TiInBi [Ima2]
functional: r2SCAN meta-GGA
titanium electric field gradient (Vzz): -3.44 ×10²¹ V/m²
titanium electric field gradient (EFG) asymmetry parameter: 0.27
unsigned quadrupole coupling constant (QCC) of Ti: 20.5 MHz
highest ν_NQR(Ti): 4.37 MHz
indium electric field gradient (Vzz): -29.0 ×10²¹ V/m²
indium electric field gradient (EFG) asymmetry parameter: 0.33

RbNa2NiO2 [I4/mmm]
functional: HSE06 hybrid DFT
computed E_gap: 3.02 eV

monoclinic Br5CaTi [C2/c, No. 15]
functional: r2SCAN meta-GGA
remark: doubtful
mh* (harmonic average over directions): 4.550 m_0

rhombohedral ordered Ge0.125Si0.875 [R3m, No. 160]
functional: PET-MAD-S 1.6 (machine-learned potential)
direction-averaged lattice contribution to the thermal conductivity at 300 K: 73.09 W/m·K
κph(300 K) perpendicular to the c axis: 87.85 W/m·K
c-axis κ_lat at 300 K: 43.57 W/m·K
average lattice thermal conductivity of the isotopically pure crystal at 300 K: 81.52 W/m·K

(11-20)-oriented trigonal C2HfSc3Sn2 surface [P3m1, No. 156], 6.7 Å thick layer
functional: HISS
average DOS within approximately ±0.2 eV of the Fermi level: 0.348 states/eV per atom

ilmenite-type CaPbO3 [R-3]
functional: DFT (PBEsol)
bulk modulus K: 113 GPa

orthorhombic BNi3Sr [Imma, No. 74]
functional: r2SCAN meta-GGA
lightness (L*): 81
CIELAB a*: -1
b* coordinate in CIELAB colour space: 7
chroma C*: 7

Han blue (BaCuO10Si4)
functional: r2SCAN meta-GGA
energy offset ΔE to the next same-spin valence band: 0.00 eV
energy offset to the valence-band maximum of the other spin channel: 0.69 eV

rhombohedral Ba3La3ScTe8 [R-3m, No. 166]
functional: r2SCAN+rVV10
density of states at the Fermi level with spin-orbit coupling: 0.39 per eV per atom

Heusler GaNi2Ta
functional: HSE06 hybrid DFT
remark: without LO-TO splitting
highest Γ-point phonon frequency: 198 cm⁻¹

orthorhombic MnPt3Rh [Cmcm, No. 63]
functional: r2SCAN meta-GGA
computed band gap including spin-orbit coupling: 0.00 eV

monoclinic P7Sr [P21/c, No. 14]
functional: r2SCAN meta-GGA
frequency of the strongest IR mode: 135 cm⁻¹
infrared intensity IIR of the strongest IR-active phonon: 75.6 km/mol
total intensity of the IR-active modes: 649 km/mol
highest LO frequency of the IR-active modes: 478 cm⁻¹

orthorhombic ordered Mo0.25W0.75 [Immm, No. 71], -2% biaxial strain parallel to (010)
functional: r2SCAN meta-GGA
remark: without LO-TO splitting
highest Γ-point phonon frequency: 271 cm⁻¹

(11-20)-oriented rhombohedral Cd2Ga2O5 surface [R3m, No. 160]
functional: the study of adsorption in HSE06 (starting from r2SCAN's structures)
remark: at this coverage
adsorption energy E_ads of H at the HSE06 level: -1.04 eV

monoclinic Al2Cu2Pt [Cm, No. 8]
functional: HSE06 hybrid DFT
atomic volume: 13.5 Å³/atom

trigonal Ir2Ni [P-3m1, No. 164]
functional: r2SCAN meta-GGA
absorption cross section per unit volume of a small sphere in water from 400 to 700 nm: 9.0 μm²/μm³
absorption cross section per unit volume of a small sphere in water from 700 to 1350 nm: 1.7 μm²/μm³